Calculated properties

- Cu2CdSiS4 (I-42m), (001) surface, ending in half a plane of Cu over 2 S: r2SCAN outward relaxation of surface Cu atoms relative to the slab center -1.02 Å
- FeAg$_{2}$F$_{6}$ (P4$_{2}$/mnm, #136): r2SCAN+U DOS(E$_{F}$) 0.42 per eV per atom
- CuAsS2 (Pnma): r2SCAN + SOC (remark: The undoped crystal's own electrons and holes change the coefficient by 10 μV/K or more up to 10¹⁹ per cm³ at 600 K and up to 10²⁰ at 900 K, and the second set's often at heavier doping and lower temperature too. Those values, of which some even have their sign reversed, hang on the gap, and on giving electrons and holes the same relaxation time. r2SCAN usually makes a gap too narrow) intrinsic electrical conductivity in the a direction divided by the relaxation time at 300 K 0.00017 ×10¹⁸ per Ω m s, intrinsic electrical conductivity in the a direction divided by the relaxation time at 600 K 0.048 ×10¹⁸ per Ω m s, intrinsic electrical conductivity in the a direction divided by the relaxation time at 900 K 0.38 ×10¹⁸ per Ω m s, intrinsic b-axis conductivity normalised by the relaxation time τ at 300 K 0.0016 ×10¹⁸ per Ω m s, intrinsic b-axis conductivity normalised by the relaxation time τ at 600 K 0.40 ×10¹⁸ per Ω m s, intrinsic b-axis conductivity normalised by the relaxation time τ at 900 K 3.2 ×10¹⁸ per Ω m s
- bixbyite indium oxide (Ia$\bar{3}$, #206), sulfur substituting for oxygen (SO): r2SCAN (remark: the host may rearrange around S_O(+6); S_O(+6) may not be converged; the host may rearrange around S_O(+4); S_O(+4) may not be converged) transition level (6+/4+) above E$_{v}$ -0.13 eV
- Rh$_{3}$Mg$_{2}$Ge (P$\bar{3}$m1, #164): r2SCAN imaginary part of the interband dielectric function at 3 eV 12, imaginary part of the interband dielectric function at 5 eV 7.4
- Pt$_{3}$MnNa$_{2}$ (R$\bar{3}$m, #166): r2SCAN highest magnetic moment on any atom 4.04 Bohr magnetons, saturation magnetisation μ_0M_s 0.00 T, abs((N_↑ − N_↓)/(N_↑ + N_↓)) at E$_{F}$ 0.00 %, lowest energy among non-FM spin configurations, referenced to FM -106 meV per magnetic atom
- Ti2Nb2C3 (C2/m): r2SCAN elongation of the equilibrium crystal habit 1.07, equilibrium crystal shape (ECS) flatness 1.048, proportion of the equilibrium particle surface occupied by the dominant facet type 63 %, average surface energy of the equilibrium crystal shape 2.13 J/m^2, formation energy E$_{f}$ of 5 nm NPs -0.584 eV/atom, Wulff crystal sphericity 0.83
- La3RhIrPdSn3 (P-6): r2SCAN La 5d partial density of states at the Fermi level per eV per La atom 0.59, La 4f partial density of states at the Fermi level per eV per La atom 0.080, Rh 4d partial density of states at the Fermi level per eV per Rh atom 0.48, Ir 5d partial density of states at the Fermi level per eV per Ir atom 0.44, Pd 4d partial density of states at the Fermi level per eV per Pd atom 0.15, Sn 5s partial density of states at the Fermi level per eV per Sn atom 0.017